Be2TeO (space group Cm) was studied in r2SCAN meta-GGA, where its mean distance from O to its 4 nearest neighbours equals 1.739 Å and its mean distance from Te to its 4 nearest neighbours equals 2.492 Å.